Simulation summary

crystal & symmetry & method & film's extinction coefficient k at 365 nm & film's refractive index n at 365 nm \\
\hline
orthorhombic PtSi$_2$ & Cmce & r2SCAN, with independent particles & 3.03 & 3.13 \\